Computed values

| formula | symmetry | theory | result |
|---|---|---|---|
| Mg7In | P-6m2 | MACE-MPA-0 (machine-learned potential) | unit-cell volume 182.5 Å³; number of formula units Z 1 |
| PrZnSbO | P4/nmm | HSE06 | volume of the unit cell 169.8 Å³; number of formula units Z 2 |